Calculated properties

formula; symmetry; method; remark; result
TlCuFe2S4; Fmm2; HSE06+D3; -; total magnetic moment 0.00 μB/formula unit
MnFeNb2; Fm-3m; DFT (LDA); other calculations of this phase find no net moment; magnetic moment 0.70 μB per formula unit
ZnLa3Si3; Cmcm; DFT (r2SCAN); -; magnetic moment per formula unit 0.95 μB
CrK2I6O18; P-1; PBE+U; another spin order may be lower; magnetic moment 2.00 μB per formula unit